formula & space group & theory & C$_{V}$,m at 50 K [J/(mol K)] & C$_{V}$,m at 100 K [J/(mol K)] & C$_{V}$,m at 200 K [J/(mol K)] & C$_{V}$,m at 298 K [J/(mol K)] & C$_{V}$,m at 600 K [J/(mol K)] & C$_{V}$,m at 1000 K [J/(mol K)] \\
\hline
weberite-type Ba$_{2}$U$_{2}$O$_{7}$ & - & r2SCAN+U & 62 & 125 & 201 & 233 & 262 & 270 \\
HfNi$_{4}$P$_{2}$ & P4$_{2}$/mnm & r²SCAN & 32.2 & 86.1 & 137.9 & 156.1 & 169.4 & 172.9 \\
SrMo$_{3}$O$_{6}$(PO$_{4}$)$_{2}$ & P2$_{1}$/m & r2SCAN+U & 62 & 154 & 274 & 342 & 438 & 474 \\
Zr$_{6}$Co$_{7}$Al$_{16}$ & Fm$\bar{3}$m & r²SCAN & 90 & 307 & 554 & 638 & 699 & 716 \\
Nb(S$_{2}$)(P$_{2}$S$_{6}$) & Cmce & r2SCAN+rVV10 & 52 & 117 & 194 & 228 & 261 & 270 \\
CaH$_{4}$C$_{4}$O$_{6}$ & C222$_{1}$ & r²SCAN & 27 & 70 & 130 & 172 & 260 & 312 \\
ordered W$_{0.5}$Mo$_{0.5}$S$_{2}$ & P$\bar{6}$m2 & r2SCAN+rVV10 & 8.4 & 25.2 & 51.6 & 62.7 & 71.4 & 73.5 \\
ordered Mg$_{0.5}$Hg$_{0.5}$S & Cm & r²SCAN & 15.2 & 27.6 & 41.0 & 45.4 & 48.6 & 49.4 \\
V$_{2}$O$_{3}$(OH)$_{2}$ & C2/m & r2SCAN+U+rVV10 & 14.4 & 43.2 & 99.9 & 136.8 & 182.7 & 202.5 \\
LaCoC2 & Cc & r²SCAN & 14.4 & 35.6 & 62.0 & 75.2 & 90.4 & 96.0 \\
Ca2BiVO6 & Cmc21 & r²SCAN & 37 & 92 & 161 & 195 & 232 & 243 \\
Ba$_{2}$CaCr$_{2}$O$_{6}$ & I4/mmm & r2SCAN+U & 35 & 102 & 188 & 227 & 261 & 270 \\